{"formula": "MgO₁₂Ru₂Sr₆", "sg": "#12", "xc": "DFT-r2SCAN", "G-modulus [GPa]": 71.6, "Young's modulus [GPa]": 180, "Poisson ratio (ν)": 0.26, "ρ [g/cm3]": 5.43, "bulk modulus under hydrostatic loading [GPa]": 124, "AU": 0.04}
{"formula": "C₄H₁₀Al₃FNO₁₃P₃", "sg": "#2", "xc": "r2SCAN+rVV10", "carbon 2p occupation number per atom": 2.8, "occupied C 2p band center relative to the valence band maximum [eV]": -4.93, "phosphorus 3p occupation number per atom": 1.1, "occupied P 3p band center relative to the valence band maximum [eV]": -5.91, "oxygen 2p occupation number per atom": 5.1, "occupied O 2p band center relative to the valence band maximum [eV]": -3.47}
{"formula": "barium hexaselenohypodiphosphate", "sg": "#14", "case": "self-trapped hole (STH)", "xc": "r2SCAN+rVV10", "self-trapping energy EST [eV]": 0.04, "energy level above the valence band maximum [eV]": 0.36, "distortion energy E_dist [eV]": 0.32}
{"formula": "alpha-As2Te3", "sg": "C2/m", "case": "+1% uniaxial strain along [001]", "xc": "r2SCAN+D3(BJ)", "computed VBM–CBM gap [eV]": 0.55, "expt.": "unstrained As2Te3 (C2/m): band gap = 1.0 eV (298 K)"}
{"formula": "AgBr₅Na₄", "sg": "#71", "xc": "r2SCAN+rVV10", "E_hull [meV/atom]": 6, "cohesion energy [eV/atom]": 3.03, "ρ [g/cm3]": 3.96}
{"formula": "Ga4Al2As5Sb", "sg": "P3m1", "xc": "DFT-r2SCAN", "remark": "doubtful", "κL along the c axis at 300 K [W m-1 K-1]": 18.93}
{"formula": "Ir₂LaTi₂", "sg": "#139", "xc": "DFT-r2SCAN", "remark": "metallic, and in good metals electrons carry most of the heat", "κel at 300 K from the Wiedemann–Franz relation [W m-1 K-1]": 16, "bulk/shear modulus ratio": 4.48, "longitudinal sound velocity vL [km/s]": 4.24, "speed of sound (transverse waves) [km/s]": 1.76, "mean acoustic wave velocity [km/s]": 1.99, "θ_Debye [K]": 218, "minimum lattice contribution to the thermal conductivity [W m-1 K-1]": 0.59}
{"formula": "Ti2Sn", "sg": "I4/mmm", "case": "+1.2% shear strain between [001] and [100]", "xc": "DFT-r2SCAN", "mean nearest-neighbour (NN) spacing [Å]": 2.855, "distance from tin to the closest atom in its first coordination shell [Å]": 2.890, "longest Sn bond length in the first coordination shell [Å]": 2.993}
{"formula": "BaMnF5", "sg": "P212121", "xc": "DFT-HSE06", "computed VBM–CBM gap [eV]": 3.74}
{"formula": "Br₉Cs₅Nb₂S₄", "sg": "#71", "xc": "r2SCAN+rVV10", "bulk modulus K [GPa]": 16}
{"formula": "perovskite potassium magnesium fluoride", "case": "Hᵢ center", "xc": "r2SCAN with HSE06 band edges", "ε(+/0) − Ev [eV]": 6.46, "donor ionization energy (+/0) [eV]": 3.15, "acceptor ionization energy (0/-) [eV]": 6.60, "Ec − ε(0/-) [eV]": 3.01}
{"formula": "CaCs₂F₆Zn", "sg": "#164", "xc": "r2SCAN + SOC", "r2SCAN band gap with spin-orbit coupling [eV]": 5.89}